First-principles data

UKOS₂ (space group P2₁/m) by r2SCAN+rVV10 => electron DOS mass mde 12 m0, conduction band effective density of states Nc at 300 K 1.1e+21 cm^-3, energy offset of the next same-spin conduction band 0.04 eV, hole DOS effective mass 30 m0, valence band effective density of states Nv at 300 K 4.1e+21 cm^-3, energy offset ΔE to the next same-spin valence band 0.04 eV